Task: estimate the r²SCAN with HSE06 band edges result for the point defect Si_Ti in columbite TiO₂.
Answer: zero phonon line (electron capture at charge +1) 3.43 eV, relaxation energy (electron capture at charge +1) 1.01 eV, mean phonon energy (electron capture at charge +1) 60 meV, lower bound on the Huang Rhys factor (electron capture at charge +1) 16.8, classical barrier to nonradiative capture (electron capture at charge +1) 1.44 eV and emission peak if radiative (electron capture at charge +1) 2.42 eV

Q: What does HSE06 give for the point defect H_O in monoclinic HfO₂ (site 4e at 0.43 0.17 0.66)?
A: The zero phonon line (hole capture at charge 0) is 5.25 eV, the relaxation energy (hole capture at charge 0) is 0.97 eV, the mean phonon energy (hole capture at charge 0) is 66 meV, the lower bound on the Huang Rhys factor (hole capture at charge 0) is 14.6, the classical barrier to nonradiative capture (hole capture at charge 0) is 4.74 eV and the emission peak if radiative (hole capture at charge 0) is 4.28 eV.

Task: estimate the r²SCAN+rVV10 with HSE06 band edges result for the point defect Snᵢ in chalcopyrite CdSnP₂ (remark: further charges may be stable).
Answer: zero phonon line (hole capture at charge +1) 0.83 eV and relaxation energy (hole capture at charge +1) 0.65 eV

Task: estimate the r²SCAN with HSE06 band edges result for Sb vacancy in LaSb5O12 (R-3m) (site 6c at 0 0 0.35).
Answer: zero phonon line (electron capture at charge 0) 2.27 eV, relaxation energy (electron capture at charge 0) 1.13 eV, mean phonon energy (electron capture at charge 0) 84 meV, classical barrier to nonradiative capture (electron capture at charge 0) 0.29 eV, emission peak if radiative (electron capture at charge 0) 1.14 eV and emission width at 300 K (electron capture at charge 0) 0.76 eV

Task: estimate the r²SCAN with HSE06 band edges result for the point defect F_O in Bi₂(SeO₃)₃ (#14) (site 4e at 0.06 0.05 0.43).
Answer: zero phonon line (hole capture at charge 0) 2.54 eV, relaxation energy (hole capture at charge 0) 1.61 eV, mean phonon energy (hole capture at charge 0) 37 meV, lower bound on the Huang Rhys factor (hole capture at charge 0) 43.8, classical barrier to nonradiative capture (hole capture at charge 0) 0.14 eV and emission peak if radiative (hole capture at charge 0) 0.94 eV

Q: What does r²SCAN with HSE06 band edges give for the point defect Fe_Mg in MgZn₂N₂ (#164) (remark: further charges may be stable)?
A: The zero phonon line (hole capture at charge 0) is 1.19 eV, the relaxation energy (hole capture at charge 0) is 0.49 eV, the mean phonon energy (hole capture at charge 0) is 44 meV, the emission peak if radiative (hole capture at charge 0) is 0.70 eV and the emission width at 300 K (hole capture at charge 0) is 0.42 eV.

Q: What does r²SCAN with HSE06 band edges give for the point defect N_O in BaMg₃(CO₃)₄ (#155) (site 9e at 0.59 0 0.5)?
A: The zero phonon line (electron capture at charge 0) is 4.22 eV, the relaxation energy (electron capture at charge 0) is 1.45 eV, the mean phonon energy (electron capture at charge 0) is 95 meV, the classical barrier to nonradiative capture (electron capture at charge 0) is 1.32 eV, the emission peak if radiative (electron capture at charge 0) is 2.77 eV and the emission width at 300 K (electron capture at charge 0) is 0.90 eV.

Task: estimate the r²SCAN with HSE06 band edges result for the point defect Vac_Sc in CaFe2O4-type SrSc₂O₄ (site 4c at 0.07 0.25 0.39) (remark: further charges may be stable).
Answer: zero phonon line (electron capture at charge -2) 3.18 eV, relaxation energy (electron capture at charge -2) 1.03 eV, mean phonon energy (electron capture at charge -2) 57 meV, lower bound on the Huang Rhys factor (electron capture at charge -2) 18.1, classical barrier to nonradiative capture (electron capture at charge -2) 1.12 eV and emission peak if radiative (electron capture at charge -2) 2.15 eV

Task: estimate the r²SCAN+rVV10 with HSE06 band edges result for the point defect Si_Mo in 2H-MoS₂ (#194).
Answer: zero phonon line (hole capture at charge -2) 0.81 eV, relaxation energy (hole capture at charge -2) 0.03 eV, emission peak if radiative (hole capture at charge -2) 0.78 eV and emission width at 300 K (hole capture at charge -2) 0.10 eV

Q: What does r²SCAN with HSE06 band edges give for Zr on La's site in La3CuSiS7 (P63) (remark: further charges may be stable)?
A: The zero phonon line (hole capture at charge 0) is 1.99 eV, the relaxation energy (hole capture at charge 0) is 0.34 eV, the mean phonon energy (hole capture at charge 0) is 28 meV, the lower bound on the Huang Rhys factor (hole capture at charge 0) is 11.8, the classical barrier to nonradiative capture (hole capture at charge 0) is 2.03 eV and the emission peak if radiative (hole capture at charge 0) is 1.65 eV.

Task: estimate the HSE06 result for the point defect Si_N in Si₂(CN₂)N₂ (#41) (site 8b at 0.03 0.09 0.06) (remark: further charges may be stable).
Answer: zero phonon line (electron capture at charge 0) 2.10 eV, relaxation energy (electron capture at charge 0) 0.69 eV, mean phonon energy (electron capture at charge 0) 118 meV, classical barrier to nonradiative capture (electron capture at charge 0) 0.73 eV, emission peak if radiative (electron capture at charge 0) 1.42 eV and emission width at 300 K (electron capture at charge 0) 0.68 eV

Task: estimate the r²SCAN with HSE06 band edges result for the point defect Oᵢ in MgSn₂O₅ (#63).
Answer: zero phonon line (electron capture at charge +1) 2.52 eV, relaxation energy (electron capture at charge +1) 1.81 eV, mean phonon energy (electron capture at charge +1) 71 meV, lower bound on the Huang Rhys factor (electron capture at charge +1) 25.6 and classical barrier to nonradiative capture (electron capture at charge +1) 0.07 eV